Simulation summary

formula & symmetry & case & theory & remark & result \\
\hline
PbMnSc & #129 & - & r²SCAN & doubtful & volume 21.9 Å³ per atom \\
Ir₂RhCo₂ & #164 & - & r²SCAN & - & permittivity at 633 nm (ε1) -26; permittivity at 633 nm (ε2) 33 \\
calcium monosilicide on top of germanium(001) & - & - & r²SCAN & - & interface energy -0.0165 J/m² \\
Al₃PtRhRu & #38 & -1.5% biaxial strain in the (001) plane & HSE12 & - & density of states within about 0.2 eV of the Fermi level 0.134 states/eV per atom; energy relative to the unstrained cell 8.316 meV/atom; mean in-plane stress, positive in tension -6.702 GPa \\
Na2Mg(H2P2O7)2·4H2O & P21/m & - & r2SCAN+rVV10 shifted to the HSE06 gap & - & refractive index at 589 nm (perpendicular to the bc plane) 1.48; refractive index at 589 nm (along c) 1.51; refractive index at 589 nm (along b) 1.52 \\
K2CuNbSe4 & Fddd & (100) surface, 5.7 Å film & HSE06 & - & calculated band gap 1.28 eV \\
SnBa₂Se₂S₂ & #11 & valence-band holes & HSE06 + SOC & - & highest power factor over relaxation time (300 K) 5.0 ×10¹⁰ W/(m K² s); highest power factor over relaxation time (600 K) 12 ×10¹⁰ W/(m K² s); highest power factor over relaxation time (900 K) 17 ×10¹⁰ W/(m K² s) \\
Pb₂CdO₂At₂ & #12 & - & r2SCAN+rVV10 & - & electron mass (along b) 0.29 m_e; electron mass (at 12° from a) 0.40 m_e; electron mass (at 12° from the normal to the ab plane) 1.3 m_e \\
InCuPt₂ & #123 & - & PBEsol + SOC & - & plasma energy 4.7 eV; root mean square Fermi speed 0.69 ×10⁶ m/s; coupling weighted logarithmic mean phonon energy 11 meV; coupling weighted root mean square phonon energy 13 meV; lambda times mean square phonon energy 27 meV²; phonon energy below which half of lambda lies 12 meV \\
Hf₂ThN₄ & #63 & - & r²SCAN & - & colour CIELAB (L*) 61; colour CIELAB (a*) 0.00; colour CIELAB (b*) -1; colour CIELAB (C*) 1 \\
HgCu₂SiTe₂Se₂ & #42 & at 300 K & r2SCAN+rVV10 & - & frequency below which heat is carried in 100 nm grains (50%) 46 cm-1; frequency below which heat is carried in 100 nm grains (90%) 99 cm-1 \\
Fe₂LaGeSi & #107 & - & r²SCAN & - & magnetic moment 1.05 μB per atom \\